Computed values

compound	space group	theory	average volume per atom [Å³ per atom]
MoN4Ti2	No. 8	r2SCAN	10.1